Simulation summary

ordered In1.5Ga0.5O3 [R-3] by G0W0 from r²SCAN -> G₀W₀ onset energy for fast impact ionization by hot electrons 11.26 eV, theoretical G0W0 band gap used for the impact ionization rates 3.38 eV, G0W0 onset of fast hole-initiated impact ionisation 11.5 eV, G_0W_0 lifetime τe at E − E_CBM = 15 eV 2.94 fs